Q: What does r²SCAN+rVV10 give for K4YNp3S8 [R-3m, rhombohedral]?
A: The Y–S nearest-neighbor distance is 2.77 Å, the Np–S nearest-neighbor distance is 2.81 Å and the K–S nearest-neighbor distance is 3.18 Å.

Task: estimate the r²SCAN result for Ni2RhPtSi2 [P4mm].
Answer: Ni–Si nearest-neighbor distance 2.30 Å, Rh–Si nearest-neighbor distance 2.34 Å and Pt–Si nearest-neighbor distance 2.37 Å

Task: estimate the r²SCAN result for Mn6CoPt [P4/mmm, tetragonal].
Answer: Mn–Co nearest-neighbor distance 2.58 Å, shortest Mn–Mn distance 2.58 Å and Mn–Pt nearest-neighbor distance 2.70 Å

Task: estimate the r²SCAN result for RbNbO(P2O7) [P21/c].
Answer: P–O nearest-neighbor distance 1.48 Å, Nb–O nearest-neighbor distance 1.72 Å and Rb–O nearest-neighbor distance 2.79 Å

Q: What does r²SCAN give for Sc3GaO [Cmcm, orthorhombic]?
A: The Sc–O nearest-neighbor distance is 2.24 Å and the Sc–Ga nearest-neighbor distance is 2.83 Å.

Task: estimate the r²SCAN result for AgGaAl14 [Amm2, orthorhombic].
Answer: shortest Al–Al distance 2.81 Å, Ag–Al nearest-neighbor distance 2.82 Å and Ga–Al nearest-neighbor distance 2.83 Å

Q: What does r²SCAN give for MgWRu2 [Fm-3m, cubic]?
A: The Mg–Ru nearest-neighbor distance is 2.66 Å and the W–Ru nearest-neighbor distance is 2.66 Å.

Task: estimate the r²SCAN result for TiNb2Te4 [C2/m, monoclinic].
Answer: Nb–Te nearest-neighbor distance 2.75 Å and Ti–Te nearest-neighbor distance 2.78 Å

Q: What does r²SCAN give for Pd4Au3Sb [I4/mmm, tetragonal]?
A: The Pd–Au nearest-neighbor distance is 2.78 Å and the Pd–Sb nearest-neighbor distance is 2.78 Å.

Task: estimate the r²SCAN result for PuIrH3 [P-1, triclinic].
Answer: Ir–H nearest-neighbor distance 1.67 Å and Pu–H nearest-neighbor distance 2.37 Å

Task: estimate the r²SCAN result for La6FeGe2 [P-62m, hexagonal].
Answer: La–Fe nearest-neighbor distance 2.96 Å and La–Ge nearest-neighbor distance 3.19 Å

Q: What does r²SCAN give for Mo2Ir3B5 [Imm2, orthorhombic]?
A: The shortest B–B distance is 1.78 Å, the Ir–B nearest-neighbor distance is 2.16 Å and the Mo–B nearest-neighbor distance is 2.20 Å.

Task: estimate the r²SCAN result for FeCoIr2 [I4/mmm, tetragonal].
Answer: Co–Ir nearest-neighbor distance 2.61 Å and Fe–Ir nearest-neighbor distance 2.61 Å

Q: What does r²SCAN give for SrY3(BO3)4 [R32, rhombohedral]?
A: The B–O nearest-neighbor distance is 1.37 Å, the Y–O nearest-neighbor distance is 2.22 Å and the Sr–O nearest-neighbor distance is 2.58 Å.

Q: What does r²SCAN+rVV10 give for LiSb2F7 [Pnma]?
A: The Li–F nearest-neighbor distance is 1.89 Å and the Sb–F nearest-neighbor distance is 1.94 Å.

Q: What does r²SCAN+U+rVV10 give for K2AgVCl6 [C2/m, monoclinic]?
A: The V–Cl nearest-neighbor distance is 2.38 Å, the Ag–Cl nearest-neighbor distance is 2.65 Å and the K–Cl nearest-neighbor distance is 3.16 Å.